Calculated properties

tetragonal BaCaBe₄N₄ in P4/mcc, tetragonal was studied in r2SCAN+rVV10, where its modulus of rigidity equals 37 GPa and its modulus of elasticity equals 100 GPa.

cubic Ta₁₃Sn₃ in Fm-3, cubic was studied in DFT-PBE, where its modulus of rigidity equals 67 GPa and its modulus of elasticity equals 178 GPa.

Within DFT-PBE, trigonal MgBeSi₃C₄ in P3m1, trigonal is found to have a modulus of rigidity of 156 GPa and a modulus of elasticity of 363 GPa.

Within DFT (r2SCAN), tetragonal U₂RhC₂ in I4/mmm, tetragonal is found to have a modulus of rigidity of 55 GPa and a modulus of elasticity of 149 GPa.

Within DFT-PBE, hexagonal Nd₃Ni₂CuGa₃ in P-62m, hexagonal is found to have a modulus of rigidity of 25.2 GPa and a modulus of elasticity of 68 GPa.

orthorhombic La₂Be₃N₂ in Cmmm, orthorhombic was studied in DFT (r2SCAN), where its modulus of rigidity equals 54 GPa and its modulus of elasticity equals 137 GPa.

Within r2SCAN+U, MnTiO4 in P-421m is found to have a modulus of rigidity of 121 GPa and a modulus of elasticity of 311 GPa.

Within DFT (r2SCAN), KNb4O5F in P4/mmm is found to have a modulus of rigidity of 96 GPa and a modulus of elasticity of 241 GPa.

Within r2SCAN+rVV10, monoclinic SnIrS in P2₁/c, monoclinic is found to have a modulus of rigidity of 91 GPa and a modulus of elasticity of 226 GPa.

Within DFT (r2SCAN), tetragonal TiSiP in P4/nmm, tetragonal is found to have a modulus of rigidity of 86 GPa and a modulus of elasticity of 215 GPa.

Within DFT (r2SCAN), rhombohedral Li₃Ta₃Se₄S₂ in R3m, rhombohedral is found to have a modulus of rigidity of 55.9 GPa and a modulus of elasticity of 136 GPa.

Within r2SCAN+U, HoCrWO6 in Pna21 is found to have a modulus of rigidity of 102 GPa and a modulus of elasticity of 258 GPa.

LuIr3 in Pm-3m was studied in DFT (r2SCAN), where its modulus of rigidity equals 111 GPa and its modulus of elasticity equals 289 GPa.

tetragonal LuCo₂Si₂ in I4/mmm, tetragonal was studied in DFT (r2SCAN), where its modulus of rigidity equals 111 GPa and its modulus of elasticity equals 272 GPa.

Within r2SCAN+U, Mn3Al8O18 in R-3 is found to have a modulus of rigidity of 162 GPa and a modulus of elasticity of 399 GPa.

cubic rubidium germanium bromide in Pm-3m, cubic was studied in r2SCAN+rVV10, where its modulus of rigidity equals 15 GPa and its modulus of elasticity equals 38 GPa.

SnGeF6 in P3 was studied in DFT (r2SCAN), where its modulus of rigidity equals 11.9 GPa and its modulus of elasticity equals 31.8 GPa.

Within DFT (r2SCAN), Fe3CuBe2Si2 in P-4m2 (no spin) is found to have a modulus of rigidity of 134 GPa and a modulus of elasticity of 335 GPa.

Ba3Ir4In4 in I-43m was studied in DFT (r2SCAN), where its modulus of rigidity equals 33 GPa and its modulus of elasticity equals 88 GPa.

rhombohedral ReSbO₆ in R-3, rhombohedral was studied in DFT (r2SCAN), where its modulus of rigidity equals 93 GPa and its modulus of elasticity equals 195 GPa.

Within DFT (r2SCAN), RbK2TbCl6 in R3 is found to have a modulus of rigidity of 5.9 GPa and a modulus of elasticity of 15.9 GPa.

Within DFT (r2SCAN), TaV2B2 in P4/mbm is found to have a modulus of rigidity of 204 GPa and a modulus of elasticity of 490 GPa.

L12 MnNi3 in Pm-3m was studied in DFT (r2SCAN), where its modulus of rigidity equals 100 GPa and its modulus of elasticity equals 256 GPa.

Cs2NiFe(CN)6 in Fm-3m was studied in r2SCAN+rVV10, where its modulus of rigidity equals 20 GPa and its modulus of elasticity equals 56 GPa.

tetragonal CsYTe₄ in P4/nbm, tetragonal was studied in r2SCAN+rVV10, where its modulus of rigidity equals 18 GPa and its modulus of elasticity equals 46 GPa.

Within DFT (r2SCAN), Mn2NiAu2 in I4/mmm is found to have a modulus of rigidity of 37 GPa and a modulus of elasticity of 101 GPa.

Within DFT-PBE, FeSi-type osmium monosilicide is found to have a modulus of rigidity of 80 GPa and a modulus of elasticity of 213 GPa.

NaSbO2(OH)2 in Pnc2 was studied in r2SCAN+rVV10, where its modulus of rigidity equals 59 GPa and its modulus of elasticity equals 146 GPa.

Within DFT (r2SCAN), BaNiCuP2 in I-4m2 is found to have a modulus of rigidity of 39 GPa and a modulus of elasticity of 100 GPa.

Within DFT (r2SCAN), orthorhombic Ba₂ReO₃N in Immm, orthorhombic is found to have a modulus of rigidity of 69.2 GPa and a modulus of elasticity of 178 GPa.

orthorhombic PrNi₄Ge in Cmmm, orthorhombic was studied in DFT-PBE, where its modulus of rigidity equals 55.9 GPa and its modulus of elasticity equals 148 GPa.

tetragonal La₄Ni₇Sn₈ in P-42m, tetragonal was studied in DFT (r2SCAN), where its modulus of rigidity equals 22.5 GPa and its modulus of elasticity equals 62 GPa.